## Mn3P2Ti (space group C2/m, No. 12)
r2SCAN results
E_hull: 165 meV per atom
cohesion energy: 4.17 eV atom⁻¹
density of states at the Fermi energy: 0.44 per eV per atom
Sommerfeld constant without mass enhancement: 6.18 mJ/(mol K²)
ρ: 5.88 g/cm3

## Hf2ZrCo2 (space group P4/mbm)
r2SCAN results
E_hull: 181 meV per atom
cohesion energy: 5.72 eV atom⁻¹
density of states at the Fermi energy: 1.09 per eV per atom
Sommerfeld constant without mass enhancement: 12.85 mJ/(mol K²)
ρ: 10.88 g/cm3
spin-orbit-corrected formation energy per atom: -0.158 eV atom⁻¹

## Cu2Sb-type MnAlGe (space group P4/nmm)
r2SCAN results
E_hull: 20 meV per atom
cohesion energy: 3.76 eV atom⁻¹
density of states at the Fermi energy: 0.31 per eV per atom
Sommerfeld constant without mass enhancement: 2.16 mJ/(mol K²)
ρ: 5.76 g/cm3
measured: density = 5.65 g/cm³ (tetragonal)

## ordered LaScTe0.5Se2.5 (space group Amm2, No. 38)
a learned potential, harmonic, at constant volume, without any electrons' part, on a structure that the potential relaxed and DFT didn't results
harmonic phonon heat capacity at 298 K calculated with a machine-learned potential: 119.0 J/(mol K)

## K4Cu3Br10 (space group I4/mmm)
r²SCAN+U+rVV10 results
E_hull: 40 meV per atom
density of states at the Fermi energy: 0.30 per eV per atom
Sommerfeld constant without mass enhancement: 11.9 mJ/(mol K²)
ρ: 4.09 g/cm3

## Hf2O (space group P-3m1)
PBEsol results
lowest optical phonon frequency at Γ (imaginary shown as negative): 92.60 cm^-1
mean linear expansion coefficient α at 300 K: 8.048 ppm/°C
CTE perpendicular to c at 300 K: 6.582 ppm/°C
linear expansion coefficient α∥c at 300 K: 10.98 ppm/°C
Grüneisen constant γ at 300 K: 1.847
isobaric heat capacity Cp at T = 300 K: 69.09 J/(mol K)

## Al5PtNi2 (space group I4/mmm)
PBEsol+DMFT results
electronic specific heat coefficient Cel/T: 4.856 mJ/(mol K²)

## Sr11CaSb9 (space group Iba2)
r²SCAN+rVV10 results
E_hull: 13 meV per atom
cohesion energy: 3.57 eV atom⁻¹
density of states at the Fermi energy: 0.35 per eV per atom
Sommerfeld constant without mass enhancement: 17.0 mJ/(mol K²)
ρ: 4.77 g/cm3
spin-orbit-corrected formation energy per atom: -1.246 eV atom⁻¹

## Ga4V2O9 (space group C2/m)
harmonic phonons (r²SCAN, with PBEsol+U's Born charges) results
upper-to-lower edge frequency ratio of the lowest phonon band gap (r2SCAN, 1 if no gap): 1
r2SCAN ZPE: 72.3 meV per atom
harmonic vibrational entropy at 298 K from r2SCAN: 256 J/(mol K)
Cv (r2SCAN, harmonic, T = 298 K): 276 J/(mol K)

## Ga2SnTe (space group I-42d, No. 122)
r²SCAN+rVV10, harmonic, at constant volume results
Cv (r2SCAN, harmonic, T = 298 K): 95.6 J/(mol K)

## ordered BaTe0.5S0.5 (space group P63/mmc, No. 194)
r²SCAN+rVV10 results
entropy of lattice vibrations at 50 K: 15.8 J/(mol K)
entropy of lattice vibrations at 100 K: 39.4 J/(mol K)
entropy of lattice vibrations at 200 K: 70.4 J/(mol K)
entropy of lattice vibrations at 298 K: 89.6 J/(mol K)
entropy of lattice vibrations at 600 K: 124.0 J/(mol K)
entropy of lattice vibrations at 1000 K: 149.4 J/(mol K)

## Hf6NO (space group R-3, No. 148)
r2SCAN results
entropy of lattice vibrations at 50 K: 25.6 J/(mol K)
entropy of lattice vibrations at 100 K: 87.2 J/(mol K)
entropy of lattice vibrations at 200 K: 184.0 J/(mol K)
entropy of lattice vibrations at 298 K: 252.0 J/(mol K)
entropy of lattice vibrations at 600 K: 382.4 J/(mol K)
entropy of lattice vibrations at 1000 K: 482.4 J/(mol K)

## AlHf2 (space group P63/mmc, No. 194)
r2SCAN results
E_hull: 37 meV per atom
cohesion energy: 5.75 eV atom⁻¹
density of states at the Fermi energy: 0.77 per eV per atom
Sommerfeld constant without mass enhancement: 5.43 mJ/(mol K²)
ρ: 10.77 g/cm3
spin-orbit-corrected formation energy per atom: -0.310 eV atom⁻¹
measured: AlHf2 (I4/mcm): density = 10.283 g/cm³ (X-ray)

## CTaZr (space group Pmmn, No. 59)
r2SCAN results
E_hull: 113 meV per atom
cohesion energy: 7.70 eV atom⁻¹
density of states at the Fermi energy: 0.48 per eV per atom
Sommerfeld constant without mass enhancement: 3.42 mJ/(mol K²)
ρ: 10.07 g/cm3
spin-orbit-corrected formation energy per atom: -0.614 eV atom⁻¹

## IrNiSi2Y (space group I-4m2, No. 119)
r2SCAN results
E_hull: 35 meV per atom
cohesion energy: 6.04 eV atom⁻¹
density of states at the Fermi energy: 0.34 per eV per atom
Sommerfeld constant without mass enhancement: 4.00 mJ/(mol K²)
ρ: 8.39 g/cm3
spin-orbit-corrected formation energy per atom: -0.985 eV atom⁻¹

## Ca4CeN8Np3 (space group R-3m, No. 166)
r2SCAN results
E_hull: 3 meV per atom
cohesion energy: 5.50 eV atom⁻¹
density of states at the Fermi energy: 0.02 per eV per atom
Sommerfeld constant without mass enhancement: 1.0 mJ/(mol K²)
ρ: 7.61 g/cm3
spin-orbit-corrected formation energy per atom: -1.530 eV atom⁻¹

## CaAu6Al3 (space group P1)
r2SCAN results
E_hull: 84 meV per atom
cohesion energy: 3.80 eV atom⁻¹
density of states at the Fermi energy: 0.34 per eV per atom
Sommerfeld constant without mass enhancement: 8.0 mJ/(mol K²)
ρ: 11.25 g/cm3
spin-orbit-corrected formation energy per atom: -0.474 eV atom⁻¹

## AlIn2PdPt2Ti3 (space group Amm2, No. 38)
PBEsol+DMFT results
electronic specific heat coefficient Cel/T: 14.139 mJ/(mol K²)

## Al2Hf6Ni (space group P-62m, No. 189)
r²SCAN+DMFT at 600 K with a fixed double counting results
magnetic-ion PDOS normalized to the total DOS at the poorer DMFT gap edge (0 when the gap is absent or determined by a wide band): 0.00 %
electronic heat capacity coefficient by DMFT: 19.26 mJ/(mol K²)

## CoB2O4 (cobalt metaborate) (space group C2/c, No. 15)
r²SCAN+U results
Cv (T = 50 K): 6.3 J/(mol K)
Cv (T = 100 K): 25.2 J/(mol K)
Cv (T = 200 K): 63.7 J/(mol K)
Cv (T = 298 K): 95.2 J/(mol K)
Cv (T = 600 K): 143.5 J/(mol K)
Cv (T = 1000 K): 161.7 J/(mol K)

## VMoSSe3 (space group P3m1), on the lattice of NbMoSSe3
PBEsol+DMFT results
electronic specific heat coefficient Cel/T: 15.714 mJ/(mol K²)

## As3Ga5S3 (space group Pmm2, No. 25)
r2SCAN results
entropy of lattice vibrations at 50 K: 38 J/(mol K)
entropy of lattice vibrations at 100 K: 112 J/(mol K)
entropy of lattice vibrations at 200 K: 244 J/(mol K)
entropy of lattice vibrations at 298 K: 340 J/(mol K)
entropy of lattice vibrations at 600 K: 522 J/(mol K)
entropy of lattice vibrations at 1000 K: 661 J/(mol K)

## Al2InLa2 (space group P4/mbm, No. 127)
r2SCAN results
E_hull: 79 meV per atom
cohesion energy: 4.00 eV atom⁻¹
density of states at the Fermi energy: 0.93 per eV per atom
Sommerfeld constant without mass enhancement: 11.00 mJ/(mol K²)
ρ: 5.43 g/cm3

## CsF6K2Zn (space group P21/c, No. 14)
r2SCAN results
E_hull: 48 meV per atom
cohesion energy: 3.50 eV atom⁻¹
density of states at the Fermi energy: 0.70 per eV per atom
Sommerfeld constant without mass enhancement: 16.4 mJ/(mol K²)
ρ: 3.58 g/cm3

## CoFe2 (space group Cmcm, No. 63)
PBEsol+DMFT results
electronic specific heat coefficient Cel/T: 26.538 mJ/(mol K²)

## As3Sc8Se4 (space group C2/m, No. 12)
r2SCAN results
E_hull: 48 meV per atom
cohesion energy: 5.01 eV atom⁻¹
density of states at the Fermi energy: 0.46 per eV per atom
Sommerfeld constant without mass enhancement: 16.4 mJ/(mol K²)
ρ: 4.71 g/cm3

## InPd2TiZn2 (space group P-3m1, No. 164)
r2SCAN results
E_hull: 79 meV per atom
cohesion energy: 3.47 eV atom⁻¹
density of states at the Fermi energy: 0.68 per eV per atom
Sommerfeld constant without mass enhancement: 9.66 mJ/(mol K²)
ρ: 8.84 g/cm3

## ordered Sn0.5Ge0.5Te (space group Pm, No. 6)
r²SCAN+rVV10 results
entropy of lattice vibrations at 50 K: 18.6 J/(mol K)
entropy of lattice vibrations at 100 K: 43.8 J/(mol K)
entropy of lattice vibrations at 200 K: 75.6 J/(mol K)
entropy of lattice vibrations at 298 K: 95.0 J/(mol K)
entropy of lattice vibrations at 600 K: 129.4 J/(mol K)
entropy of lattice vibrations at 1000 K: 155.0 J/(mol K)

## As4Cd (space group P41212, No. 92), temperature: 300
self-consistent phonons (a learned potential corrected by r²SCAN+rVV10, on DFT's structure as the potential relaxed it when warm) results
lattice vibrational entropy at T = 300 K (SCPH, ML force field corrected to r2SCAN): 192.5 J/(mol K)
dynamical stabilization temperature (SCPH, r2SCAN-corrected potential): 0.0 K
σ^A (300 K, SCPH, r2SCAN-corrected MLIP, no zero-point motion): 0.22

## C12H10Li2O6 (space group C2/c, No. 15)
r²SCAN+rVV10 results
Cv (T = 50 K): 54 J/(mol K)
Cv (T = 100 K): 120 J/(mol K)
Cv (T = 200 K): 228 J/(mol K)
Cv (T = 298 K): 318 J/(mol K)
Cv (T = 600 K): 498 J/(mol K)
Cv (T = 1000 K): 603 J/(mol K)

## Ag5SrTe4 (space group Immm, No. 71)
r²SCAN+rVV10 results
E_hull: 94 meV per atom
cohesion energy: 3.16 eV atom⁻¹
density of states at the Fermi energy: 0.47 per eV per atom
Sommerfeld constant without mass enhancement: 11.1 mJ/(mol K²)
ρ: 6.88 g/cm3
spin-orbit-corrected formation energy per atom: -0.372 eV atom⁻¹

## Al2O7V2 (space group C2/c, No. 15)
PBEsol+DMFT results
electronic specific heat coefficient Cel/T: 95.15 mJ/(mol K²)